Simulation summary

When LiCrGe₂O₆ (#14) is calculated with r²SCANh, the calculated band gap is 4.1 eV.
When trigonal barium disilicide is calculated with r2SCAN meta-GGA, the phonon energy below which half of the resistivity at 77 K lies is 12 meV.
When NH4NaPO3F·H2O (Pc) is calculated with r²SCAN+rVV10, the bulk over shear modulus is 2.45, the longitudinal sound speed is 5.25 km/s, the transverse sound speed is 2.70 km/s, the mean sound speed is 3.02 km/s, the Debye temperature is 429 K and the minimum lattice thermal conductivity is 1.3 W/(m K).
We ran r²SCAN+U on Sr₃Fe₂O₅ (#71) and found that its shear modulus is 61 GPa and its Young's modulus is 154 GPa.
We ran RPA, on RPBE's structures on the (102) surface of Rh2NbAl (P4/mmm) (sites: 1) and found that its adsorption energy of H in the RPA is -0.97 eV.
We ran r²SCAN with HSE06 band edges on substitutional O on the F site in Ag₂Zn₃F₈ (#12) (crystallographic site 4i, (x, y, z) = (0.1, 0, 0.67)) (remark: further charges may be stable) and found that its transition level above valence band (0/-1) is 2.02 eV and its transition level below conduction band (0/-1) is 1.58 eV.
When CaHCl₃ (#14) is calculated with r²SCAN+rVV10, the nearest neighbours (H–Cl) is 1.47 Å and the nearest neighbours (Ca–Cl) is 2.73 Å.
We ran HSE06 hybrid DFT on NaCl₂ (#139) and found that its volume is 29 Å³ per atom.